Calculated properties

| Formula | Space group | Theory | Result |
|---|---|---|---|
| orthorhombic strontium tin oxide | Imma | PET-OMAD-S+D3(BJ) (machine-learned potential) | volume of the unit cell (20 atoms) 259.5 Å³ |
| tetragonal digold sulfide | P4/nmm | r2SCAN+rVV10 | conventional cell volume 134.9 Å³; number of formula units Z 2 |
| monoclinic ruthenium tetraoxide | C2/c | PET-OMAD-S+D3(BJ) (machine-learned potential) | unit-cell volume 297.0 Å³; number of atoms in the cell 20 |
| hexagonal AuTlTe | P6<sub>3</sub>/mmc | r2SCAN+rVV10 | cell volume (6 atoms) 175.1 Å³; volume per atom 29.18 Å³ |
| tetragonal Mn<sub>2</sub>KAsS | I4mm | r2SCAN meta-GGA | cell volume (Z = 2) 229.1 Å³ |
| orthorhombic MnW | Cmm2 | DFT (PBEsol) | cell volume V (12 atoms) 160.6 Å³ |
| tetragonal GaCuZr<sub>4</sub> | I422 | r2SCAN meta-GGA | cell volume V 235.4 Å³; number of formula units Z 2 |
| monoclinic LuO<sub>2</sub> | C2/m | optB88-vdW | unit cell volume 147.1 Å³; number of atoms in the cell 12; volume per atom 12.26 Å³ |
| orthorhombic nickel bismuthide | Pmma | r2SCAN+rVV10 | cell volume (8 atoms) 156.3 Å³ |
| rhombohedral zinc monoselenide | R3m | r2SCAN meta-GGA | unit-cell volume (hexagonal axes) 682.5 Å³; number of atoms in the cell 30 |
| Hf4WSe6Te4 | P3m1 | rev-vdW-DF2 | volume of the conventional unit cell (Z = 1) 386.9 Å³; volume per atom 25.80 Å³ |
| monoclinic ZnIn<sub>4</sub>S<sub>3</sub> | P2/c | r2SCAN meta-GGA | unit cell volume (Z = 2) 357.4 Å³ |
| BaTeO3 | P21/m | r2SCAN+rVV10 | unit-cell volume 183.2 Å³; number of formula units Z 2 |
| monoclinic Cu<sub>2</sub>SeS<sub>3</sub> | P2<sub>1</sub>/m | r2SCAN+rVV10 | cell volume V 217.4 Å³; number of atoms in the cell 12 |
| Rh7Sn | Fm-3m | GFN1-xTB (tight binding) | unit cell volume 446.8 Å³; number of atoms in the cell 32 |
| triclinic C<sub>16</sub>H<sub>6</sub>CuN<sub>8</sub> | P-1 | r2SCAN+rVV10 | unit cell volume 750.2 Å³; number of atoms in the cell 62; volume per atom 12.10 Å³ |